DFT results

formula  space group  theory  remark  magnetic moment [μB/formula unit]
Pd6TlAl  P4/mmm, #123  DFT (r2SCAN)  -  0.00
ReTe2Cl4  I-4  r2SCAN+rVV10  -  0.00
CuGa3As2Te2  P-4m2, #115  r2SCAN+rVV10  -  0.00
KMn2O4  P21/m, #11  DFT (PBE)  -  5.00
GdCoRuGe2  I-4m2  DFT (r2SCAN)  the magnetic order is undecided  7.23
ZrVN2  P4/mmm, #123  revTPSS  another spin order may be lower  1.45
RbNiO3  P63/mmc, #194  DFT (r2SCAN)  -  1.0
CsPt2Si2  I4/mmm, #139  DFT (r2SCAN)  -  0.00
Fe2Rh4Pt3  C2/m  hybrid DFT (HSE06)  not the ground state  12.23
Ta3O6N  Cm, #8  hybrid DFT (HSE06)  -  0.00
Co2NiIn3  P4/mmm, #123  PBEsol+SOC  another spin order may be lower  1.13
Mn4SiAsP2  Pmm2, #25  DFT (r2SCAN)  -  0.00